{"formula": "Ba2Sr2Se3Te", "sg": "No. 139", "xc": "HSE06 hybrid DFT", "cell volume per atom [Å3/atom]": 36}